Computed values

Crystal & Space group & Method & Result \\
\hline
MgPd6Al & P4/mmm & r²SCAN & mean Bader charge (Mg) 1.62 e; mean Bader charge (Pd) -0.56 e; mean Bader charge (Al) 1.75 e \\
Ba3Si2P4 & C2/c & r2SCAN+rVV10 & mean Bader charge (Ba) 1.35 e; mean Bader charge (Si) 1.32 e; mean Bader charge (P) -1.67 e \\
La2Rh4InGa3 & P-4m2 & r²SCAN & mean Bader charge (La) 1.62 e; mean Bader charge (Rh) -1.02 e; mean Bader charge (In) 0.32 e; mean Bader charge (Ga) 0.17 e \\
Fe5Ga & C2/m & r²SCAN & mean Bader charge (Fe) 0.01 e; mean Bader charge (Ga) -0.07 e \\
Cs2KYBr6 & P21/c & r2SCAN+rVV10 & mean Bader charge (Cs) 0.86 e; mean Bader charge (K) 0.83 e; mean Bader charge (Y) 2.10 e; mean Bader charge (Br) -0.78 e \\
BaCu2Al3 & P6/mmm & r²SCAN & mean Bader charge (Ba) 1.10 e; mean Bader charge (Cu) -1.11 e; mean Bader charge (Al) 0.38 e \\
Mg3Ag4Al2 & C2/m & r²SCAN & mean Bader charge (Mg) 1.57 e; mean Bader charge (Ag) -1.49 e; mean Bader charge (Al) 0.63 e \\
LaFe2AsN & Cmcm & r²SCAN & mean Bader charge (La) 1.70 e; mean Bader charge (Fe) 0.54 e; mean Bader charge (As) -1.14 e; mean Bader charge (N) -1.63 e \\
L12 Pt3Pb & Pm-3m & r²SCAN & mean Bader charge (Pt) -0.32 e; mean Bader charge (Pb) 0.97 e \\
C6H18F4O2P2Si & P21/c & r2SCAN+rVV10 & mean Bader charge (H) 0.09 e; mean Bader charge (Si) 3.40 e; mean Bader charge (C) -0.79 e; mean Bader charge (P) 3.22 e; mean Bader charge (O) -1.59 e; mean Bader charge (F) -0.88 e \\
NaBaLaH6 & P3 & r²SCAN & mean Bader charge (Na) 0.85 e; mean Bader charge (Ba) 1.43 e; mean Bader charge (La) 1.86 e; mean Bader charge (H) -0.69 e \\
Ca2AlTiSi2O9F & P-1 & r²SCAN & mean Bader charge (Ca) 1.64 e; mean Bader charge (Al) 2.62 e; mean Bader charge (Ti) 2.40 e; mean Bader charge (Si) 3.31 e; mean Bader charge (O) -1.56 e; mean Bader charge (F) -0.91 e \\